Simulation summary

When Rb6AlAs3 (P21/m, no. 11) is calculated with r²SCAN+rVV10, the mean net atomic charge of Rb from Bader analysis is 0.71 e, the mean net atomic charge of Al from Bader analysis is 1.73 e and the mean net atomic charge of As from Bader analysis is -1.99 e.
We ran r²SCAN+rVV10 on Cs2LiMnS4 (Fddd) and found that its mean net atomic charge of Cs from Bader analysis is 0.83 e, its mean net atomic charge of Li from Bader analysis is 0.87 e, its mean net atomic charge of Mn from Bader analysis is 1.18 e and its mean net atomic charge of S from Bader analysis is -0.93 e.
When Ti3Al2Sn (Cmmm, no. 65) is calculated with r²SCAN, the mean net atomic charge of Ti from Bader analysis is 0.80 e, the mean net atomic charge of Al from Bader analysis is -0.42 e and the mean net atomic charge of Sn from Bader analysis is -1.56 e.
When Ce2NiGa12 (P4/nbm) is calculated with r²SCAN, the mean net atomic charge of Ce from Bader analysis is 1.38 e, the mean net atomic charge of Ni from Bader analysis is -0.58 e and the mean net atomic charge of Ga from Bader analysis is -0.18 e.
When BaPtZn3 (Cmcm, no. 63) is calculated with r²SCAN, the mean net atomic charge of Ba from Bader analysis is 1.23 e, the mean net atomic charge of Pt from Bader analysis is -1.29 e and the mean net atomic charge of Zn from Bader analysis is 0.02 e.
When K3La2ThS6 (C2/m, no. 12) is calculated with r²SCAN+rVV10, the mean net atomic charge of K from Bader analysis is 0.80 e, the mean net atomic charge of La from Bader analysis is 1.84 e, the mean net atomic charge of Th from Bader analysis is 2.24 e and the mean net atomic charge of S from Bader analysis is -1.39 e.
When Ca2TiO(PO4)2 (Cc, no. 9) is calculated with r²SCAN, the mean net atomic charge of Ca from Bader analysis is 1.69 e, the mean net atomic charge of Ti from Bader analysis is 2.38 e, the mean net atomic charge of P from Bader analysis is 3.88 e and the mean net atomic charge of O from Bader analysis is -1.50 e.
We ran r²SCAN on NbCoNiGa (F-43m, no. 216) and found that its mean net atomic charge of Nb from Bader analysis is 1.11 e, its mean net atomic charge of Co from Bader analysis is -0.48 e, its mean net atomic charge of Ni from Bader analysis is -0.62 e and its mean net atomic charge of Ga from Bader analysis is -0.01 e.
We ran r²SCAN on Ni2SiP (Pbca, no. 61) and found that its mean net atomic charge of Ni from Bader analysis is -0.12 e, its mean net atomic charge of Si from Bader analysis is 0.55 e and its mean net atomic charge of P from Bader analysis is -0.32 e.
We ran r²SCAN on Zr3Ir2Cu (Cmmm, no. 65) and found that its mean net atomic charge of Zr from Bader analysis is 1.61 e, its mean net atomic charge of Ir from Bader analysis is -1.94 e and its mean net atomic charge of Cu from Bader analysis is -0.95 e.
When SrRhPdAl5 (Imm2, no. 44) is calculated with r²SCAN, the mean net atomic charge of Sr from Bader analysis is 1.36 e, the mean net atomic charge of Rh from Bader analysis is -4.01 e, the mean net atomic charge of Pd from Bader analysis is -3.47 e and the mean net atomic charge of Al from Bader analysis is 1.22 e.
We ran r²SCAN on Y2Ir4GaSn3 (P-4m2, no. 115) and found that its mean net atomic charge of Y from Bader analysis is 1.84 e, its mean net atomic charge of Ir from Bader analysis is -1.39 e, its mean net atomic charge of Ga from Bader analysis is 0.44 e and its mean net atomic charge of Sn from Bader analysis is 0.49 e.